According to GGA-PBEsol, Zr₅Ge₃ (#193) has a line resistivity at 8 nm linewidth and 300 K (square cross-section) of 33.4 micro-ohm cm.